compound  symmetry  system  functional  result
1T-tantalum ditelluride  P-3m1  -  vdW-DF-cx  mean density of states in a window of roughly ±0.2 eV centred on EF 0.605 states/eV per atom; mean magnitude of the group velocity on the Fermi surface 5.197 10⁵ m/s
Ti2Sn(001) surface  I4/mmm  film thickness 4.5 Å  BEEF-vdW  mean density of states in a window of roughly ±0.2 eV centred on EF 1.965 states/eV per atom